DFT results

* Hf4PtZn3 (No. 25): r2SCAN D(EF) with spin-orbit interaction 0.67 per eV per atom, spin-orbit-corrected cohesive energy E_coh 4.65 eV atom⁻¹
* KMg4PAs2 (No. 123): QSGW theoretical electronic band gap 2.1 eV
* Y3CuGeSe7 (No. 173), F_Se defect, site 6c at 0.11 0.26 0.45, in the growth that favours it most: r²SCAN with HSE06 band edges ΔEf(q = +1) with the Fermi energy at the VBM 0.55 eV
* TaW3Mo4 (No. 47), +1.5% biaxial strain in the (100) plane, other dimensions held: r2SCAN nearest-neighbor distance averaged over all atoms 2.758 angstrom, minimum distance from W to its nearest neighbors 2.738 angstrom, longest W–X distance (X = first-shell neighbor) 2.786 angstrom
* A15 V3Au: r2SCAN ν (Hill average) 0.322, longitudinal sound speed in the polycrystalline material 5.602 km/s, shear sound speed (polycrystalline) 2.868 km/s, Debye temperature ΘD from the average sound velocity 394.9 K
* C8H11ClCuN2O3S (No. 2): r²SCAN+rVV10 main component Vzz of the EFG tensor at Cu -12.4 ×10²¹ V/m², Cu-site field-gradient asymmetry parameter 0.07, magnitude of the Cu quadrupole coupling constant 65.9 MHz, maximum copper nuclear quadrupole resonance (NQR) frequency 33.0 MHz, main component Vzz of the EFG tensor at S 3.05 ×10²¹ V/m², S-site field-gradient asymmetry parameter 0.53
* Hf2NbMn (No. 123): r²SCAN + SOC orbital magnetic moment of manganese with spins along the a axis -0.052 μ_B
* C24H24N4O4Si (No. 2): HSE06 theoretical electronic band gap 4.1 eV